Calculated properties

[r2SCAN+U+rVV10] KLiCrCl6 (C2): depth of the other spin channel's band edge below the valence band maximum = 0.12 eV, width of the fully spin-polarized energy window above the CBM = 2.68 eV
[r2SCAN] Ra2CmOsO6 (Fm-3m): depth of the other spin channel's band edge below the valence band maximum = 0.53 eV, width of the fully spin-polarized energy window above the CBM = 2.63 eV
[r2SCAN+U] RbCaUBr6 (P-31c): depth of the other spin channel's band edge below the valence band maximum = 2.54 eV, width of the fully spin-polarized energy window above the CBM = 0.51 eV
[r2SCAN] Ba3MgIrO6 (R-3c): depth of the other spin channel's band edge below the valence band maximum = 0.21 eV, width of the fully spin-polarized energy window above the CBM = 2.68 eV
[r2SCAN+U] SrCuV2O7 (Pnma): depth of the other spin channel's band edge below the valence band maximum = 0.25 eV, width of the fully spin-polarized energy window above the CBM = 0.89 eV
[r2SCAN] BaRu2Xe5F22 (Fmmm): depth of the other spin channel's band edge below the valence band maximum = 0.22 eV, width of the fully spin-polarized energy window above the CBM = 1.12 eV
[r2SCAN+U] TbNi(SO4)(OH)3 (P2_12_12_1): depth of the other spin channel's band edge below the valence band maximum = 0.75 eV, width of the fully spin-polarized energy window above the CBM = 0.60 eV
[r2SCAN+U] LuFe4Cm3O12 (Pm): depth of the other spin channel's band edge below the valence band maximum = 0.07 eV, width of the fully spin-polarized energy window above the CBM = 0.00 eV
[r2SCAN+rVV10] Tl3RuBr6 (P21/c): depth of the other spin channel's band edge below the valence band maximum = 0.26 eV, width of the fully spin-polarized energy window above the CBM = 0.84 eV
[r2SCAN] Ba3CdIrO6 (R-3c): depth of the other spin channel's band edge below the valence band maximum = 0.18 eV, width of the fully spin-polarized energy window above the CBM = 1.82 eV
[r2SCAN+U] Ba2Mn2F11 (P3_2): depth of the other spin channel's band edge below the valence band maximum = 0.67 eV, width of the fully spin-polarized energy window above the CBM = 1.20 eV
[r2SCAN+U] Sr2NiPuO6 (P2_1/c): depth of the other spin channel's band edge below the valence band maximum = 1.06 eV, width of the fully spin-polarized energy window above the CBM = 0.94 eV